Zn4P6ON12 in I-43m, (100) facet, terminated by a half layer of P, with 2 Zn beneath by r²SCAN => energy of occupied surface states above the valence band maximum 1.18 eV, bulk CBM minus lowest unoccupied surface-state energy 1.43 eV, isotropic surface stress f (tensile positive) 3.9 N/m
Ni(N2H5)2(SO4)2 in P-1, (010) surface, ending in H over O by r2SCAN+U+rVV10 => energy of occupied surface states above the valence band maximum 0.12 eV, isotropic surface stress f (tensile positive) 0.5 N/m
CdC12N2H10Br2 in P-1, (100) facet, Br-terminated, with H beneath by r2SCAN+rVV10 => energy of occupied surface states above the valence band maximum 0.27 eV, isotropic surface stress f (tensile positive) 0.2 N/m
Mg6Bi2PN in Fm-3m, (111) facet, terminated by a half layer of P, with Bi beneath by r²SCAN => energy of occupied surface states above the valence band maximum 0.18 eV, bulk CBM minus lowest unoccupied surface-state energy 0.58 eV, isotropic surface stress f (tensile positive) 1.5 N/m
Al2CS in I-42d, (110) surface, ending in Al over CS by r²SCAN => energy of occupied surface states above the valence band maximum 0.65 eV, isotropic surface stress f (tensile positive) 0.0 N/m
TiVO4 in P21/c, (010) facet, terminated by 2 O, with TiV beneath by r2SCAN+U => energy of occupied surface states above the valence band maximum 0.40 eV, isotropic surface stress f (tensile positive) 0.8 N/m
silver zinc phosphate in P21/c, (010) facet, ZnO2-terminated, with O beneath by r²SCAN => energy of occupied surface states above the valence band maximum 0.26 eV, isotropic surface stress f (tensile positive) -0.2 N/m
Ca2GeS4 in Pnma, (100) facet, Ca-terminated, with 2 S beneath by r2SCAN+rVV10 => energy of occupied surface states above the valence band maximum 0.80 eV, isotropic surface stress f (tensile positive) -1.4 N/m
SrRh2O4 in Pmmn, (001) facet, terminated by a half layer of O, with a half layer of Rh, Sr, a half layer of O and 4 O beneath by r²SCAN => energy of occupied surface states above the valence band maximum 0.83 eV, bulk CBM minus lowest unoccupied surface-state energy 0.76 eV, isotropic surface stress f (tensile positive) 1.2 N/m
SrTa4O11 in P6322, (10-12) facet, O-terminated, with Ta2O, O and 5 O beneath by r²SCAN => energy of occupied surface states above the valence band maximum 0.27 eV, bulk CBM minus lowest unoccupied surface-state energy 0.50 eV, isotropic surface stress f (tensile positive) 0.4 N/m
rubidium phosphate in Pnma, (010) facet, Rb-terminated, with O beneath by r²SCAN => energy of occupied surface states above the valence band maximum 0.18 eV, isotropic surface stress f (tensile positive) 0.5 N/m
tetragonal zinc fluoride, (100) facet, F-terminated, with Zn beneath by r²SCAN => energy of occupied surface states above the valence band maximum 0.12 eV, isotropic surface stress f (tensile positive) 0.9 N/m
GaGeO3 in P-31m, (10-10) facet, GaO2-terminated, with Ge2O2 beneath by r²SCAN => energy of occupied surface states above the valence band maximum 0.12 eV, isotropic surface stress f (tensile positive) 1.7 N/m
zirconium selenite in P21/c, (011) facet, O-terminated, with Se and O beneath by r²SCAN => energy of occupied surface states above the valence band maximum 1.14 eV, isotropic surface stress f (tensile positive) 0.3 N/m
CsV(SO4)2 in P-3, (10-10) facet, O-terminated, with SO beneath by r2SCAN+U => energy of occupied surface states above the valence band maximum 0.16 eV, isotropic surface stress f (tensile positive) 0.8 N/m
perovskite calcium manganite in Pnma, (100) facet, terminated by 2 O, with Ca beneath by r2SCAN+U => energy of occupied surface states above the valence band maximum 0.42 eV, isotropic surface stress f (tensile positive) 0.2 N/m
SrCu2O2 in I41/amd, (101) surface, ending in half a plane of Cu over SrO by r²SCAN => energy of occupied surface states above the valence band maximum 0.22 eV, bulk CBM minus lowest unoccupied surface-state energy 0.68 eV, isotropic surface stress f (tensile positive) 0.7 N/m
MgCN2 in P63/mmc, (10-11) surface, ending in half a plane of Mg over N by r²SCAN => energy of occupied surface states above the valence band maximum 0.24 eV, bulk CBM minus lowest unoccupied surface-state energy 0.95 eV, isotropic surface stress f (tensile positive) -0.4 N/m
GaSbS3 in Pnma, (111) facet, S-terminated, with Sb, S and S beneath by r2SCAN+rVV10 => energy of occupied surface states above the valence band maximum 0.29 eV, isotropic surface stress f (tensile positive) 0.1 N/m
strontium diselenite in P-1, (010) facet, O-terminated, with O and O beneath by r²SCAN => energy of occupied surface states above the valence band maximum 0.27 eV, isotropic surface stress f (tensile positive) 0.4 N/m
Ba2Mg(BO3)2 in R-3m, (01-18) surface, ending in 2 O over B by r²SCAN => energy of occupied surface states above the valence band maximum 0.43 eV, bulk CBM minus lowest unoccupied surface-state energy 1.78 eV, isotropic surface stress f (tensile positive) 0.2 N/m
rutile nickel fluoride, (100) facet, F-terminated, with Ni beneath by r2SCAN+U => energy of occupied surface states above the valence band maximum 0.40 eV, bulk CBM minus lowest unoccupied surface-state energy 0.17 eV, isotropic surface stress f (tensile positive) 0.9 N/m
Cs2LiLuCl6 in Fm-3m, (111) facet, terminated by a half layer of Li, with CsCl3 beneath by r2SCAN+rVV10 => energy of occupied surface states above the valence band maximum 0.27 eV, isotropic surface stress f (tensile positive) -0.2 N/m
rubidium calcium bromide in Pnma, (001) facet, terminated by 2 Br, with Br beneath by r2SCAN+rVV10 => energy of occupied surface states above the valence band maximum 0.37 eV, isotropic surface stress f (tensile positive) 0.1 N/m